Calculated properties

1. Mg2PdZn5 in I4/mmm: DFT (r2SCAN) Pd quadrupolar coupling magnitude 17.0 MHz, highest nuclear quadrupole resonance frequency of palladium 5.11 MHz
2. SrCaMnS3 in Pnma: DFT (r2SCAN) Ca quadrupolar coupling magnitude 1.87 MHz, highest nuclear quadrupole resonance frequency of calcium 0.387 MHz, Mn-site V_zz 1.05 ×10²¹ V/m², η_Q(Mn) 0.29, Mn quadrupolar coupling magnitude 8.37 MHz, highest nuclear quadrupole resonance frequency of manganese 2.47 MHz
3. CrMnCo2 in P4/mmm: DFT (r2SCAN) Mn quadrupolar coupling magnitude 7.23 MHz, highest nuclear quadrupole resonance frequency of manganese 2.17 MHz, Co-site V_zz 0.93 ×10²¹ V/m², η_Q(Co) 0.70, Co quadrupolar coupling magnitude 9.43 MHz, highest nuclear quadrupole resonance frequency of cobalt 1.91 MHz
4. AsPd4Sn3Sr2 in P-4m2: DFT (r2SCAN) As quadrupolar coupling magnitude 80.9 MHz, highest nuclear quadrupole resonance frequency of arsenic 40.4 MHz
5. BrClInK in P4mm: r2SCAN+rVV10 In quadrupolar coupling magnitude 49.2 MHz, highest nuclear quadrupole resonance frequency of indium 8.20 MHz, Br-site V_zz -6.38 ×10²¹ V/m², η_Q(Br) 0.00, Br quadrupolar coupling magnitude 47.7 MHz, highest nuclear quadrupole resonance frequency of bromine 23.8 MHz
6. natrochalcite-type H3NaNi2O10S2: r2SCAN+U Ni quadrupolar coupling magnitude 31.1 MHz, highest nuclear quadrupole resonance frequency of nickel 16.1 MHz, S-site V_zz -2.42 ×10²¹ V/m², η_Q(S) 0.94, S quadrupolar coupling magnitude 4.06 MHz, highest nuclear quadrupole resonance frequency of sulfur 2.31 MHz
7. RbS3Ta in P21/m: r2SCAN+rVV10 Ta quadrupolar coupling magnitude 839 MHz, highest nuclear quadrupole resonance frequency of tantalum 163 MHz
8. LaZn2Ga4 in Cmmm: DFT (r2SCAN) Zn quadrupolar coupling magnitude 6.38 MHz, highest nuclear quadrupole resonance frequency of zinc 1.90 MHz
9. Bi2Hf6V in P-62m: DFT (r2SCAN) Bi quadrupolar coupling magnitude 26.4 MHz, highest nuclear quadrupole resonance frequency of bismuth 4.39 MHz
10. AuBaInMg2 in I4mm: DFT (r2SCAN) Mg quadrupolar coupling magnitude 1.45 MHz, highest nuclear quadrupole resonance frequency of magnesium 0.433 MHz, In-site V_zz -0.37 ×10²¹ V/m², η_Q(In) 0.00, In quadrupolar coupling magnitude 6.98 MHz, highest nuclear quadrupole resonance frequency of indium 1.16 MHz
11. AuIr2Zn3Zr3 in P-62m: DFT (r2SCAN) Zn quadrupolar coupling magnitude 9.81 MHz, highest nuclear quadrupole resonance frequency of zinc 2.78 MHz